Calculated properties

We ran HSE06 on Pb2IrO6 (space group Pnnm) and found that its largest unsigned sphere-projected magnetic moment among iridium sites is 0.54 Bohr magnetons.

We ran r²SCAN on In2O2Y5 (space group Imma) and found that its phonon-limited resistivity along the most conductive direction at 300 K is 71.19 μΩ·cm.

We ran r²SCAN on BaCu3Zn9 (space group C2/m) and found that its real permittivity ε′ at 633 nm is -14 and its imaginary dielectric function ε2(633 nm) is 21.

We ran r2SCAN+U on lanthanum chromate(V) (LaCrO4) (space group I4_1/a) and found that its atomic volume is 13.4 Å^3/atom.

When FNiO2 (space group P-1) is calculated with HSE06, the largest unsigned sphere-projected magnetic moment among nickel sites is 1.47 Bohr magnetons and the largest unsigned sphere-projected magnetic moment among oxygen sites is 0.53 Bohr magnetons.

When CoRu4Sc5 (space group P4/mmm) is calculated with r²SCAN, the 400–700 nm absorption cross section per volume of a sphere in water in the small-particle limit is 14 μm²/μm³ and the 700–1350 nm absorption cross section per volume of a sphere in water in the small-particle limit is 9.2 μm²/μm³.

We ran r²SCAN on Y3Ni7Cu2 (space group R-3m) and found that its electric field gradient Vzz at Cu is -4.39 ×10²¹ V/m², its η of the EFG at Cu is 0.00, its abs(CQ) for Cu is 23.4 MHz and its max. NQR freq. (Cu) is 11.7 MHz.

We ran r2SCAN+rVV10 with HSE06 band edges on I41/amd HfSiO4(101) on Fdd2 Ag2O3(010) and found that its band offset VBM(HfSiO4) − VBM(Ag2O3) is -0.04 eV and its band offset CBM(HfSiO4) − CBM(Ag2O3) is 5.55 eV.